{"compound": "LiMg3In2", "space_group": "P4/mmm", "method": "r2SCAN", "ρ(300 K) [μΩ-cm]": 7.9}
{"compound": "Zn3FeSe3S", "space_group": "Pmm2", "system": "transition: Néel", "method": "r²SCAN fit to orders", "paramagnetic Curie temperature θ_p by total-energy mapping of magnetic orders [K]": -687, "spin-wave bandwidth (total-energy mapping method) [meV]": 158, "magnon velocity from energy mapping [km/s]": 53.1}
{"compound": "KH2PO4", "space_group": "Fdd2", "method": "r2SCAN", "calculated density [g/cm3]": 2.33, "energy relative to the most stable decomposition products [meV per atom]": -23, "atomisation energy per atom [eV atom⁻¹]": 4.50, "observed": "KH2PO4 (tetragonal, I-42d): density 2.338 g/cm³ (specific gravity)"}
{"compound": "Th2Cu", "space_group": "I4/mcm", "method": "r2SCAN", "majority-minus-minority spin polarisation of the current [%]": 0.0}
{"compound": "ZrSnS4", "space_group": "P2/m", "system": "sheet, 2 layers", "method": "PBE+D3(BJ)", "energy of cleavage [J/m²]": 0.37}
{"compound": "TlOH", "space_group": "Pnma", "method": "HSE06+D3", "magnetic moment [Bohr magnetons per atom]": 0.00}
{"compound": "GaB2N2P", "space_group": "I-4m2", "system": "lattice fixed to that of AlB2N2P", "method": "AM05", "theoretical minimum direct band gap [eV]": 0.835}
{"compound": "KLiMg3O4", "space_group": "Cm", "method": "r2SCAN", "calculated density [g/cm3]": 2.75, "energy relative to the most stable decomposition products [meV per atom]": 48, "atomisation energy per atom [eV atom⁻¹]": 4.57}